First-principles data

crystal	symmetry	functional	result
cesium pentafluorotellurate(IV) (CsTeF5)	No. 62	r2SCAN	cesium electric field gradient (Vzz) 2.96 ×10²¹ V/m²; electric field gradient asymmetry η at the cesium nucleus 0.26; Cs quadrupolar coupling magnitude 0.246 MHz; highest nuclear quadrupole resonance frequency of cesium 0.052 MHz; tellurium electric field gradient (Vzz) -38.2 ×10²¹ V/m²; electric field gradient asymmetry η at the tellurium nucleus 0.02
PdGe2	No. 58	r2SCAN	palladium electric field gradient (Vzz) -1.95 ×10²¹ V/m²; electric field gradient asymmetry η at the palladium nucleus 0.08; Pd quadrupolar coupling magnitude 31.1 MHz; highest nuclear quadrupole resonance frequency of palladium 9.32 MHz; germanium electric field gradient (Vzz) -9.95 ×10²¹ V/m²; electric field gradient asymmetry η at the germanium nucleus 0.62
Sr8AuN2	C2/m	r²SCAN+rVV10	nitrogen electric field gradient (Vzz) -0.77 ×10²¹ V/m²; electric field gradient asymmetry η at the nitrogen nucleus 0.79; N quadrupolar coupling magnitude 0.379 MHz; highest nuclear quadrupole resonance frequency of nitrogen 0.360 MHz
BaCa4Zn2	Cmmm	r2SCAN	barium electric field gradient (Vzz) 8.62 ×10²¹ V/m²; electric field gradient asymmetry η at the barium nucleus 0.00; Ba quadrupolar coupling magnitude 49.2 MHz; highest nuclear quadrupole resonance frequency of barium 24.6 MHz; zinc electric field gradient (Vzz) -1.11 ×10²¹ V/m²; electric field gradient asymmetry η at the zinc nucleus 0.07
SrYAuTe2S	No. 63	r²SCAN+rVV10	strontium electric field gradient (Vzz) -0.83 ×10²¹ V/m²; electric field gradient asymmetry η at the strontium nucleus 0.79; Sr quadrupolar coupling magnitude 6.09 MHz; highest nuclear quadrupole resonance frequency of strontium 0.961 MHz; yttrium electric field gradient (Vzz) -1.86 ×10²¹ V/m²; electric field gradient asymmetry η at the yttrium nucleus 0.41
ThIr3B2	No. 191	r2SCAN	thorium electric field gradient (Vzz) 65.8 ×10²¹ V/m²; electric field gradient asymmetry η at the thorium nucleus 0.00; Th quadrupolar coupling magnitude 4951 MHz; highest nuclear quadrupole resonance frequency of thorium 1485 MHz; electric field gradient asymmetry η at the boron nucleus 0.01
CuMg14MnO16	Pmmm	r²SCAN+U	copper electric field gradient (Vzz) -5.73 ×10²¹ V/m²; electric field gradient asymmetry η at the copper nucleus 0.14; Cu quadrupolar coupling magnitude 30.5 MHz; highest nuclear quadrupole resonance frequency of copper 15.3 MHz; manganese electric field gradient (Vzz) 0.98 ×10²¹ V/m²; electric field gradient asymmetry η at the manganese nucleus 0.75
La4CoRh	No. 12	r2SCAN	rhodium electric field gradient (Vzz) -4.38 ×10²¹ V/m²
Rb2PaCl6	No. 164	r²SCAN+rVV10	rubidium electric field gradient (Vzz) -1.11 ×10²¹ V/m²; electric field gradient asymmetry η at the rubidium nucleus 0.00; Rb quadrupolar coupling magnitude 3.57 MHz; highest nuclear quadrupole resonance frequency of rubidium 1.78 MHz; chlorine electric field gradient (Vzz) 2.52 ×10²¹ V/m²; electric field gradient asymmetry η at the chlorine nucleus 0.66
germanium dioxide (GeO2)	No. 70	r2SCAN	germanium electric field gradient (Vzz) -1.90 ×10²¹ V/m²; electric field gradient asymmetry η at the germanium nucleus 0.69; Ge quadrupolar coupling magnitude 9.00 MHz; highest nuclear quadrupole resonance frequency of germanium 1.44 MHz
AuSn2Bi	No. 63	r²SCAN+rVV10	bismuth electric field gradient (Vzz) -11.4 ×10²¹ V/m²; electric field gradient asymmetry η at the bismuth nucleus 0.95; Bi quadrupolar coupling magnitude 116 MHz; highest nuclear quadrupole resonance frequency of bismuth 17.9 MHz
Y2ScCu2	No. 127	r2SCAN	copper electric field gradient (Vzz) 4.35 ×10²¹ V/m²; electric field gradient asymmetry η at the copper nucleus 0.41; Cu quadrupolar coupling magnitude 23.1 MHz; highest nuclear quadrupole resonance frequency of copper 11.9 MHz
MnFeCrSe4	No. 91	r2SCAN	manganese electric field gradient (Vzz) 0.24 ×10²¹ V/m²; electric field gradient asymmetry η at the manganese nucleus 0.62; Mn quadrupolar coupling magnitude 1.88 MHz; highest nuclear quadrupole resonance frequency of manganese 0.531 MHz; iron electric field gradient (Vzz) 0.78 ×10²¹ V/m²; electric field gradient asymmetry η at the iron nucleus 0.70
La3Th2UN6	No. 12	r2SCAN	thorium electric field gradient (Vzz) 33.5 ×10²¹ V/m²; electric field gradient asymmetry η at the thorium nucleus 0.06; Th quadrupolar coupling magnitude 2522 MHz; highest nuclear quadrupole resonance frequency of thorium 756 MHz
MoCoPt6	No. 12	r2SCAN	molybdenum electric field gradient (Vzz) -1.58 ×10²¹ V/m²; electric field gradient asymmetry η at the molybdenum nucleus 0.41; Mo quadrupolar coupling magnitude 0.842 MHz; highest nuclear quadrupole resonance frequency of molybdenum 0.245 MHz; cobalt electric field gradient (Vzz) -3.37 ×10²¹ V/m²; electric field gradient asymmetry η at the cobalt nucleus 0.36
Ba2LaF7	No. 14	r2SCAN	lanthanum electric field gradient (Vzz) 20.0 ×10²¹ V/m²; electric field gradient asymmetry η at the lanthanum nucleus 0.88; La quadrupolar coupling magnitude 99.8 MHz; highest nuclear quadrupole resonance frequency of lanthanum 19.6 MHz
Ruddlesden-Popper Sr2HfO4	No. 139	r2SCAN	strontium electric field gradient (Vzz) -7.21 ×10²¹ V/m²; electric field gradient asymmetry η at the strontium nucleus 0.00; Sr quadrupolar coupling magnitude 53.1 MHz; highest nuclear quadrupole resonance frequency of strontium 8.86 MHz; hafnium electric field gradient (Vzz) 3.07 ×10²¹ V/m²; electric field gradient asymmetry η at the hafnium nucleus 0.00
TlY2CuTe4	Cmcm	r²SCAN+rVV10	thallium electric field gradient (Vzz) 7.22 ×10²¹ V/m²; electric field gradient asymmetry η at the thallium nucleus 0.80; yttrium electric field gradient (Vzz) -0.32 ×10²¹ V/m²; electric field gradient asymmetry η at the yttrium nucleus 0.52; copper electric field gradient (Vzz) 2.22 ×10²¹ V/m²; electric field gradient asymmetry η at the copper nucleus 0.83
Pb(SeH)Br	No. 12	r²SCAN+rVV10	lead electric field gradient (Vzz) 29.8 ×10²¹ V/m²; electric field gradient asymmetry η at the lead nucleus 0.12; hydrogen electric field gradient (Vzz) 1.69 ×10²¹ V/m²; electric field gradient asymmetry η at the hydrogen nucleus 0.02; H quadrupolar coupling magnitude 0.117 MHz; highest nuclear quadrupole resonance frequency of hydrogen 0.088 MHz
YInCl4	No. 15	r²SCAN+rVV10	yttrium electric field gradient (Vzz) -5.62 ×10²¹ V/m²; electric field gradient asymmetry η at the yttrium nucleus 0.14; indium electric field gradient (Vzz) -4.25 ×10²¹ V/m²; electric field gradient asymmetry η at the indium nucleus 0.42; In quadrupolar coupling magnitude 79.3 MHz; highest nuclear quadrupole resonance frequency of indium 13.0 MHz
Pt2AuIn2	No. 71	r2SCAN	indium electric field gradient (Vzz) 4.88 ×10²¹ V/m²; electric field gradient asymmetry η at the indium nucleus 0.65; In quadrupolar coupling magnitude 91.0 MHz; highest nuclear quadrupole resonance frequency of indium 14.6 MHz
Mg3VO4	No. 65	r²SCAN+U	vanadium electric field gradient (Vzz) 0.41 ×10²¹ V/m²; electric field gradient asymmetry η at the vanadium nucleus 0.51; V quadrupolar coupling magnitude 0.517 MHz; highest nuclear quadrupole resonance frequency of vanadium 0.108 MHz
ScAgAu2Al2	No. 164	r2SCAN	aluminum electric field gradient (Vzz) 3.04 ×10²¹ V/m²; electric field gradient asymmetry η at the aluminum nucleus 0.00; Al quadrupolar coupling magnitude 10.8 MHz; highest nuclear quadrupole resonance frequency of aluminum 3.23 MHz
La3YIn	Cmcm	r2SCAN	yttrium electric field gradient (Vzz) 3.31 ×10²¹ V/m²; electric field gradient asymmetry η at the yttrium nucleus 0.48; indium electric field gradient (Vzz) 5.08 ×10²¹ V/m²; electric field gradient asymmetry η at the indium nucleus 0.73; In quadrupolar coupling magnitude 94.9 MHz; highest nuclear quadrupole resonance frequency of indium 15.1 MHz